Simulation summary

With r2SCAN, we obtain for NiSi2 on Si(110), with segregated Ca an interface energy per unit area of 0.62 J/m2.

With r2SCAN+rVV10, we obtain for AuSe4S2Br2 [P-1] an E_form of -0.03 eV per atom.

Calculations on Y2TiZnAs2O2 [P-4m2] with r2SCAN yield a first-neighbor distance r(Y–O) of 2.25 Å, a first-neighbor distance r(Ti–As) of 2.55 Å and a first-neighbor distance r(Zn–As) of 2.55 Å.

Calculations on MnFe [Imma] with r2SCAN yield a largest on-site spin moment (sphere-integrated) of 3.41 μB.

With r2SCAN, we obtain for gallium niobate [Pnc2] (remark: signs depend on the cell's orientation) a clamped-ion electro-optic coefficient r33 of 0.64 pm/V, a clamped-ion electro-optic coefficient r42 of 0.03 pm/V, a clamped-ion electro-optic coefficient r51 of 0.10 pm/V, a clamped-ion electro-optic coefficient r23 of 0.03 pm/V and a clamped-ion electro-optic coefficient r13 of 0.09 pm/V.

Calculations on Ba2PdGe [Amm2] with r2SCAN yield an unscreened Drude ħω_p of 2.09 eV, a smallest principal value of unscreened ħω_p of 1.14 eV, a lowest plasmon energy of 8.50 eV, a solar-weighted absorptance of an optically thick sample of 56 %, a fraction of daylight transmitted by a 10-nm-thick film of 34 % and a width of the hyperbolic region of 0.00 eV.

With r2SCAN with HSE06 band edges, we obtain for Al on Ga's site in Zn3GaAlSe6 [R3] an E(0/+1) - E_VBM of 0.11 eV and an E_CBM - E(0/+1) of 2.48 eV.

With r2SCAN+rVV10, we obtain for Cs2RuBr2Cl4 [I4/mmm] a calculated band gap of 0.42 eV.

With r2SCAN+rVV10, we obtain for Fe(C2H2N9)2·4H2O [P21/c] a modulus of rigidity (G) of 16 GPa and a Young's modulus E of 42 GPa.

Calculations on In3AsO7 [C2221] with DD-r2SCANH with spin-orbit coupling yield an offset of the lowest direct gap above the band gap computed with DD-r²SCANH of 0.25 eV.

With r2SCAN, we obtain for La2Pt3AuAs4 [P-4m2] an electron occupation of the 5d subshell per lanthanum atom of 2.1, a barycentre of the filled part of the La 5d band referenced to the Fermi energy of -3.21 eV, an electron occupation of the 4f subshell per lanthanum atom of 0.2, a barycentre of the filled part of the La 4f band referenced to the Fermi energy of -2.01 eV, an electron occupation of the 5d subshell per platinum atom of 8.8 and a barycentre of the filled part of the Pt 5d band referenced to the Fermi energy of -3.94 eV.

Calculations on F-43m SiGe(110) on P-4m2 AlGaAs2(100) [zincblende (110)] with HSE06 (remark: not checked against measurements) yield a VBO (SiGe − AlGaAs2) of 0.62 eV and a CBO (SiGe − AlGaAs2) of -0.12 eV.

With r2SCAN, we obtain for Li2Ti2RhIrGa2 [P-4m2] an avg. Bader vol. (Li) of 3.1 Å³, an avg. Bader vol. (Ti) of 11.0 Å³, an avg. Bader vol. (Rh) of 23.9 Å³, an avg. Bader vol. (Ir) of 26.5 Å³ and an avg. Bader vol. (Ga) of 16.5 Å³.

Calculations on Y3ScO6 [R3] with r2SCAN+rVV10 yield a ρ of 4.96 g/cm³, an energy relative to competing phases of 57 meV per atom and a cohesive energy of 7.30 eV per atom.

With r2SCAN+rVV10, we obtain for Rb3NiO2 [P42/mnm] a μ_0M_s of 0.083 T.

Calculations on Co3Pd2Ge3 [P3m1] with MACE-MPA-0 (machine-learned potential) yield a volume per atom of 13.7 Å³ per atom.